{"formula": "Ni2TeS2", "sg": "P-3", "xc": "r2SCAN+rVV10", "conventional cell volume (Z = 12) [Å³]": 1035}